First-principles data

| formula | space group | case | functional | surface ionization energy [eV] |
|---|---|---|---|---|
| orthorhombic AgB3O5(100) slab | Pna2_1, No. 33 | top layer O, then O and B, from the bulk band edges | HSE06 | 9.02 |
| rhombohedral TiNa2TeO6(11-20) slab | R-3, No. 148 | slab thickness = 8.1 Å | r2SCAN | 7.03 |
| monoclinic Mo2ZrO8(11-1) slab | C2/c, No. 15 | top layer 2 O, then O, from the bulk band edges | r2SCAN | 8.59 |
| tetragonal CrNa2O4(100) slab | I-42m, No. 121 | slab thickness = 8.3 Å | PBEsol | 6.87 |
| orthorhombic ZnMg3O4(001) slab | Pmmm, No. 47 | top layer half a plane of ZnO, then MgO, from the bulk band edges | r2SCAN | 5.70 |
| orthorhombic Ag2Tl2GeTe4(010) slab | Fmm2, No. 42 | - | r2SCAN+rVV10 | 4.55 |
| monoclinic As2O3 | C2, No. 5 | 2D sheet, number of layers: 1 | HSE06+D3 | 6.76 |
| orthorhombic WLiSbO6(110) slab | Pbcn, No. 60 | top layer LiO, then O, from the bulk band edges | r2SCAN | 7.85 |